First-principles data

Task: estimate the DFT (PBEsol) result for CuSnPTe (R3m).
Answer: heat of formation -0.06 eV atom⁻¹